DFT results

r²SCAN run on InTaSe2 [P-6m2] finished: energy above hull = 0.0 meV/atom, cohesive energy = 4.60 eV/atom, states at Fermi level = 0.39 per eV per atom, unenhanced Sommerfeld coefficient = 3.64 mJ/(mol K²), density = 7.89 g/cm³, formation energy with spin-orbit coupling = -0.742 eV/atom
r²SCAN run on RuZr6Se2 [P-62m] finished: energy above hull = 64 meV/atom, cohesive energy = 5.86 eV/atom, states at Fermi level = 0.69 per eV per atom, unenhanced Sommerfeld coefficient = 14.58 mJ/(mol K²), density = 7.47 g/cm³
PBEsol+DMFT run on AgAuPd6 [P4/mmm], on the lattice of Pd6AuCu finished: electronic heat capacity coefficient γ = 22.144 mJ/(mol K²)
PBEsol+DMFT run on Al2Fe9Si [P-3m1] finished: electronic heat capacity coefficient γ = 302.5 mJ/(mol K²)
PET-OMAD-S (machine-learned potential) run on ZrCu2P2 [P-3m1] finished: lowest optical phonon at the zone centre (negative if imaginary) = 101.0 cm⁻¹, mean linear thermal expansion coefficient at 300 K = 11.23 10⁻⁶/K, mean Grüneisen parameter at 300 K = 1.764, heat capacity at constant pressure at 300 K = 114.60 J/(mol K), entropy at 298.15 K = 151.35 J/(mol K)
r2SCAN+rVV10, harmonic, at constant volume run on HgNi4Sb12 [Im-3] finished: harmonic heat capacity at 298 K by r2SCAN = 408 J/(mol K)
PBEsol+DMFT run on PtNi3 [R-3m] finished: electronic heat capacity coefficient γ = 69.64 mJ/(mol K²)
PBEsol+DMFT run on Pd2Ir2Co [I4/mmm] finished: electronic heat capacity coefficient γ = 30.185 mJ/(mol K²)